Calculated properties

Within r²SCAN+U, WO3 [P63/m] (temperature: 300) is found to have a r2SCAN+U BTE mean phonon thermal conductivity at 300 K neglecting phonon-isotope scattering of 6.16 W m-1 K-1, a r2SCAN+U BTE 4ph share of heat-carrying phonon scattering at T = 300 K of 13.8 % and a thermal-conductivity-weighted median phonon mean free path Λ_50 at 300 K (Boltzmann transport, r2SCAN with Hubbard U) of 54.5 nm.